First-principles data

CuCrO2 (1-102) (R-3m)/BaSb2O6 (11-20) (P-31m) was studied in r2SCAN+rVV10, where its ideal work of separation equals 2.16 J/m2, its shortest distance across the interface equals 1.93 Å and its dipole potential step across the interface equals -0.0625 eV.
A calcium substitutional on lutetium (Ca_{Lu}) in Fr3Lu(PO4)2 in P-3m1, trigonal was studied in r2SCAN with HSE06 band edges (remark: further charges may be stable), where its ZPL of the conduction-band-to-defect transition (initial charge state 0) equals 4.66 eV, its Franck–Condon shift for electron capture at charge 0 equals 1.24 eV, its average phonon energy for electron capture in charge state 0 equals 72 meV, its classical barrier for nonradiative electron capture in the 0 charge state equals 2.37 eV, its luminescence band maximum for radiative capture of an electron by the defect with charge 0 equals 3.42 eV and its 300 K emission peak width (FWHM) for capture of a CBM electron by the 0 charge state equals 0.75 eV.
Within r²SCAN, skutterudite Sn3Ir2S3 in R-3, rhombohedral is found to have a largest eigenvalue of κ_lat (r2SCAN, phonon BTE, T = 300 K) of 10.95 W/m-K.
P63/mcm Ti5Si3(10-10) on F-43m CdSe(110) was studied in r2SCAN+rVV10 with HSE06 band edges (remark: this method failed a lab check: a barrier's change between two metals on one substrate), where its φBn equals -0.33 eV and its φBp equals 1.72 eV.
NaBa3SbO6 in R-3c, rhombohedral was studied in r²SCAN, where its conduction-band Fröhlich electron–phonon coupling constant equals 2.23, its Eb (electron polaron) equals 120 meV, its effective mass of the electron polaron equals 0.68 m0, its hole Fröhlich coupling constant equals 5.45, its polaron binding energy for holes equals 308 meV and its ⟨ħω_LO⟩ equals 52 meV.
La8Ag2In in C2/m, monoclinic was studied in r²SCAN, where its volume per atom equals 33 Å3/atom.
CsTiPSe5 in P-1, triclinic was studied in r2SCAN+rVV10, where its n(Cs 5p) per atom summed over filled states equals 6.0, its barycentre of the filled part of the Cs 5p band referenced to the valence band edge Ev equals -7.69 eV, its n(Ti 3d) per atom summed over filled states equals 2.6, its barycentre of the filled part of the Ti 3d band referenced to the valence band edge Ev equals -2.07 eV, its n(P 3p) per atom summed over filled states equals 3.0 and its n(Se 4p) per atom summed over filled states equals 4.5.
Within r2SCAN with HSE06's shift, GeSbTeSe glass (atomic ratio Ge:Sb:Te:Se = 15:11:46:28) (remark: a learned potential made the glass; this method failed a lab check: Tauc gap, between like materials) is found to have a calculated Tauc gap of 0.859 eV.
A neutral cobalt vacancy defect (Vac_{Co}) in CoNi3Si8 in Pm-3m, cubic (at the Co-rich extreme) was studied in r²SCAN, where its formation energy before geometry optimization equals 3.86 eV and its total magnetic moment change ΔM equals 0.0 Bohr magnetons.
Within r2SCAN with spin–orbit coupling, VRhPdCu in P4mm, tetragonal is found to have a V orbital magnetic moment (spin quantization axis along c) of -0.007 Bohr magnetons.
La2AsSe in R-3m, rhombohedral was studied in r2SCAN+rVV10, where its bulk resistivity times mean free path along the axis where the product is largest equals 21.0 ×10⁻¹⁶ Ω m².
Within r²SCAN, BaAlNpO6 in P312, trigonal is found to have an absolute value of eQV_zz/h at the aluminum nucleus of 1.45 MHz, a highest-frequency Al NQR line of 0.435 MHz, an EFG tensor eigenvalue Vzz for Np of 25.2 ×10²¹ V/m², an EFG asymmetry parameter η at the Np site of 0.00, an EFG tensor eigenvalue Vzz for O of 2.62 ×10²¹ V/m² and an EFG asymmetry parameter η at the O site of 0.23.
Within r2SCANh, CuTa3O8 in Pmma, orthorhombic is found to have a calculated VBM–CBM gap of 2.1 eV.
Within HSE, C14H20O6 in P-1 is found to have a calculated smallest direct band-gap energy Eg,dir of 4.58 eV and a bandgap calculated with spin–orbit coupling (SOC) of 4.48 eV.
Within r²SCAN, In2Ga3 in Fdd2, orthorhombic is found to have an optical reflectivity R at 450 nm of 85 %, an optical reflectivity R at 550 nm of 85 %, an optical reflectivity R at 633 nm of 85 % and an optical reflectivity R at 650 nm of 85 %.
CsTlGeO2Se in P-1, triclinic was studied in r2SCAN+rVV10, where its E_f equals -1.4 eV/atom.
Within r2SCAN+rVV10, Tl2CuHgBr6 in C2/m, monoclinic is found to have an effective mass of electrons of 6.90 m0.
Ba2HfZrO6 in Fm-3m, cubic was studied in r²SCAN, where its mean atoms-in-molecules (AIM) basin volume for Ba equals 22.4 Å3, its mean atoms-in-molecules (AIM) basin volume for Hf equals 9.8 Å3, its mean atoms-in-molecules (AIM) basin volume for Zr equals 9.9 Å3 and its mean atoms-in-molecules (AIM) basin volume for O equals 13.8 Å3.
Within HSE, L12 Pt3Ag (uniaxial strain ∥ [110]: +1%) is found to have a lowest optical-branch frequency at the BZ center (negative for an imaginary mode) of 122.1 cm^-1.
Within r²SCAN, V3MnRu4 in R-3m, rhombohedral is found to have an ωp of 2.52 eV, an RMS Fermi velocity of 2.40 ×10⁵ m/s, a ρ0 × λ of 22.2 ×10⁻¹⁶ Ω m², a minimum plasma frequency of 1.83 eV, a max. plasma freq. of 2.80 eV and a ρλ along the most favorable axis of 17.1 ×10⁻¹⁶ Ω m².
Within r²SCAN, Ti6CP2 in P-62m, hexagonal is found to have a n(Ti 3d) per atom summed over filled states of 3.0, a mean energy of the filled titanium 3d states measured from the Fermi level of -2.11 eV, a n(C 2p) per atom summed over filled states of 3.4, a mean energy of the filled carbon 2p states measured from the Fermi level of -3.91 eV, a n(P 3p) per atom summed over filled states of 3.9 and a mean energy of the filled phosphorus 3p states measured from the Fermi level of -4.62 eV.
Within HSE, CoSb2-type iridium pernitride is found to have a calculated VBM–CBM gap of 1.1 eV.
the NaHgAs(010) surface in Pnma, orthorhombic was studied in r2SCAN+rVV10, where its γ_surf equals 0.5 J/m2.
Within r²SCAN, RuIn2 in Fddd, orthorhombic (at 3 GPa) is found to have a lowest optical-branch frequency at the BZ center (negative for an imaginary mode) of 48.22 cm^-1.